| Compound | Theory | Remark | Result |
|---|---|---|---|
| Ru (10-11) contact to ML MoSi2N4 | r2SCAN+rVV10 with HSE06 band edges | this method failed a lab check: a barrier's change between two contacts, against spectra | electron barrier 0.08 eV; hole barrier 2.297 eV |
| hexagonal PtSb (10-10)/hexagonal AgCoO2 (10-10) interface | r2SCAN+rVV10 with HSE06 band edges | this method failed a lab check: a barrier's change between two metals on one substrate | electron barrier 0.797 eV; hole barrier 2.00 eV |
| hexagonal PtSb (10-11)/B1 LiH (100) interface, lattice match 2 | r2SCAN+rVV10 with HSE06 band edges | this method failed a lab check: a barrier's change between two metals on one substrate | electron barrier 1.48 eV; hole barrier 2.49 eV |
| tetragonal WSi2 (001)/tetragonal La2O2Te (101) interface, lattice match 2 | r2SCAN+rVV10 with HSE06 band edges | this method failed a lab check: a barrier's change between two metals on one substrate | electron barrier 1.81 eV; hole barrier 0.808 eV |
| Imm2 Cu2SnTe3(010) on F-43m SiC(110) | r2SCAN+rVV10 with HSE06 band edges | this method failed a lab check: a barrier's change between two metals on one substrate | electron barrier -0.03 eV; hole barrier 2.25 eV |
| Hf-terminated SrHfO3 (101)–Cu (111) interface | r2SCAN+rVV10 with HSE06 band edges | - | electron barrier 2.77 eV |
| Pd2Si in contact with AlGaAs2 (110) | r2SCAN with HSE06 band edges | this method failed a lab check: a barrier's change between two contacts on one III–V crystal; this method failed a lab check: a barrier's change between two nitrides or other such compounds on Si or Ge | electron barrier 1.03 eV; hole barrier 0.71 eV |
| Tl(0001) on MgSiN2(100) (β-NaFeO2 structure) | r2SCAN+rVV10 with HSE06 band edges | - | electron barrier 3.19 eV |
| orthorhombic ZrPtGe (001)/tetragonal Ca4Sb2O (001) interface | r2SCAN+rVV10 with HSE06 band edges | this method failed a lab check: a barrier's change between two metals on one substrate | electron barrier 0.61 eV; hole barrier 0.75 eV |
| tetragonal TaO2 (110)/orthorhombic InGaN2 (110) [wurtzite (10-10)] interface | r2SCAN+rVV10 with HSE06 band edges | this method failed a lab check: a barrier's change between two metals on one substrate | electron barrier -0.14 eV; hole barrier 1.74 eV |